Calculated properties

| formula | space group | case | theory | result | observed |
|---|---|---|---|---|---|
| sulvanite NbCu3S4 | - | - | HSE06 | calculated band gap 2.63 eV | - |
| matlockite-type BiOBr | - | - | r²SCAN+rVV10 | calculated least direct gap 2.74 eV; calculated band gap with spin-orbit coupling 2.17 eV | smallest direct gap 3.0 eV (293 K, optical absorption), band gap 2.7 eV (matlockite, indirect, approximate value) |
| TiAl2S4 | Pnma, #62 | - | r²SCAN+rVV10 | volume 18.8 Å³ per atom | - |
| NiY2F8 | C2/m, #12 | (110) facet, 11.0 Å film | HSE06 | calculated band gap 6.23 eV | - |
| CuIr4Ca2Ge3 | P-4m2, #115 | - | r2SCAN | resistivity times mean free path along worst axis 38.0 ×10⁻¹⁶ Ω m² | - |
| rock-salt MgSe | - | positive charge carriers (holes) | r²SCAN+SOC | highest power factor over relaxation time (300 K) 11 ×10¹⁰ W/(m K² s); highest power factor over relaxation time (600 K) 38 ×10¹⁰ W/(m K² s); highest power factor over relaxation time (900 K) 72 ×10¹⁰ W/(m K² s) | - |
| SnInTi6 | P-6m2, #187 | on the lattice of Ti6InGe | PBEsol | density of states within about 0.2 eV of the Fermi level 0.831 states/eV per atom | - |
| AlIn3As2Sb2 | P3m1, #156 | at 4 GPa | LDA | volume 27.4 Å³ per atom | - |
| Al3Cu2PdZr3 | P-62m, #189 | - | r2SCAN | mean Bader basin volume (Zr) 15.2 Å³; mean Bader basin volume (Pd) 28.6 Å³; mean Bader basin volume (Cu) 22.5 Å³; mean Bader basin volume (Al) 11.0 Å³ | - |
| HfSnO4 | Cmmm | - | r2SCAN | net moment 0.00 μB per atom | - |
| InAg4Mg5 | P4/mmm, #123 | - | r2SCAN | field gradient Vzz (In) -2.53 ×10²¹ V/m²; field gradient's asymmetry (In) 0.00; quadrupole coupling size (In) 47.2 MHz; highest NQR line (In) 7.86 MHz | - |
| CsAuI2Cl2 | P21/c | - | r²SCAN+rVV10 | calculated band gap 1.31 eV | - |